## CdAlSbSe [R3m]
r2SCAN+rVV10 results
unit cell volume (hexagonal axes): 343.6 Å³
number of formula units Z: 3

## MoSeTe [R3m]
PBE+D3(BJ) results
cell volume V (hexagonal axes): 196.0 Å³
number of formula units Z: 3